Calculated properties

triclinic AuH3Pd6 (P1) by DFT-r2SCAN => interband ε2 at 0.5 eV 66, interband ε2 at 0.75 eV 50, interband ε2 at 1 eV 36, interband ε2 at 1.25 eV 28, interband ε2 at 1.5 eV 23, interband ε2 at 2 eV 17
tetragonal InMgSn6 (P4/mmm) by DFT-r2SCAN => interband ε2 at 3 eV 8.1, interband ε2 at 5 eV 1.6
Ta4Mo3 (C2/m) by DFT-r2SCAN => interband ε2 at 3 eV 21, interband ε2 at 5 eV 19
trigonal Co2Fe (P-3m1) by DFT-r2SCAN => interband ε2 at 0.5 eV 23, interband ε2 at 0.75 eV 12, interband ε2 at 1 eV 14, interband ε2 at 1.25 eV 9.6, interband ε2 at 1.5 eV 13, interband ε2 at 2 eV 17
tetragonal CaNi2Zn4 (I4/mmm) by DFT-r2SCAN => interband ε2 at 3 eV 14, interband ε2 at 5 eV 6.5
orthorhombic Zn5Zr (Cmmm) by DFT-r2SCAN => interband ε2 at 3 eV 16, interband ε2 at 5 eV 9.2
hexagonal CSSc2 (P63/mmc) by DFT-r2SCAN => interband ε2 at 3 eV 7.6, interband ε2 at 5 eV 7.8
tetragonal ordered Pd3In0.5Al0.5 (P4/mmm) by DFT-r2SCAN => interband ε2 at 3 eV 11, interband ε2 at 5 eV 5.6
Ti3CoIr2 (P4/mmm) by DFT-r2SCAN => interband ε2 at 0.5 eV 38, interband ε2 at 0.75 eV 40, interband ε2 at 1 eV 32, interband ε2 at 1.25 eV 24, interband ε2 at 1.5 eV 20, interband ε2 at 2 eV 27
Mg2Pd8As (P4/mmm) by DFT-r2SCAN => interband ε2 at 3 eV 11, interband ε2 at 5 eV 4.9
Y4PtZn3 (P4/mmm) by DFT-r2SCAN => interband ε2 at 0.5 eV 45, interband ε2 at 0.75 eV 30, interband ε2 at 1 eV 28, interband ε2 at 1.25 eV 23, interband ε2 at 1.5 eV 18, interband ε2 at 2 eV 14
MgNiAs (Pnma) by DFT-r2SCAN => interband ε2 at 3 eV 13, interband ε2 at 5 eV 7.1
monoclinic AuLa8Sn2 (C2/m) by DFT-r2SCAN => interband ε2 at 0.5 eV 79, interband ε2 at 0.75 eV 53, interband ε2 at 1 eV 41, interband ε2 at 1.25 eV 32, interband ε2 at 1.5 eV 28, interband ε2 at 2 eV 18
orthorhombic Mg3Pd2Sn3 (Cmcm) by DFT-r2SCAN => interband ε2 at 3 eV 13, interband ε2 at 5 eV 5.1
orthorhombic PdRh5Y6 (Cmmm) by DFT-r2SCAN => interband ε2 at 3 eV 9.7, interband ε2 at 5 eV 8.9
hexagonal Cu2InTh (P63/mmc) by DFT-r2SCAN => interband ε2 at 3 eV 12, interband ε2 at 5 eV 9.4